First-principles data

When tetragonal MnPaGe$_2$O$_8$ (I$\bar{4}$m2, tetragonal) is calculated with r²SCAN+U, the real part of the relative permittivity at 633 nm is 3.1 and the imaginary part of the dielectric function at 633 nm is 0.91.
When ScCrRu2C (P4/mmm, no. 123) is calculated with r2SCAN, the real part of the relative permittivity at 633 nm is 2.0 and the imaginary part of the dielectric function at 633 nm is 27.
When AuAlSn (C2/m) is calculated with r2SCAN, the real part of the relative permittivity at 633 nm is -21 and the imaginary part of the dielectric function at 633 nm is 38.
When Cu3Au-type CrPt$_3$ is calculated with r2SCAN, the real part of the relative permittivity at 633 nm is -13 and the imaginary part of the dielectric function at 633 nm is 25.
When CoNi3P2 (Ibam) is calculated with r2SCAN, the real part of the relative permittivity at 633 nm is 1.3 and the imaginary part of the dielectric function at 633 nm is 16.
When trigonal La$_3$Bi$_2$Se (P$\bar{3}$m1, trigonal) is calculated with r²SCAN+rVV10, the real part of the relative permittivity at 633 nm is 9.6 and the imaginary part of the dielectric function at 633 nm is 9.3.
When orthorhombic Fe$_5$Ni (Cmmm, orthorhombic) is calculated with r2SCAN, the real part of the relative permittivity at 633 nm is -4.2 and the imaginary part of the dielectric function at 633 nm is 18.
We ran r2SCAN on YTa2N4 (Cmcm) and found that its real part of the relative permittivity at 633 nm is 7.5 and its imaginary part of the dielectric function at 633 nm is 6.1.
When rhombohedral Sr$_2$Ag$_5$Zn$_{12}$ (R$\bar{3}$m, rhombohedral) is calculated with r2SCAN, the real part of the relative permittivity at 633 nm is -17 and the imaginary part of the dielectric function at 633 nm is 13.
When monoclinic PtInTe$_4$ (C2/m, monoclinic) is calculated with r²SCAN+rVV10, the real part of the relative permittivity at 633 nm is -1.7 and the imaginary part of the dielectric function at 633 nm is 26.
When Ni6GaB2 (Immm) is calculated with r2SCAN, the real part of the relative permittivity at 633 nm is -6.7 and the imaginary part of the dielectric function at 633 nm is 22.
We ran r2SCAN on CaZrMn4Si4 (P4/mmm) and found that its real part of the relative permittivity at 633 nm is 4.0 and its imaginary part of the dielectric function at 633 nm is 18.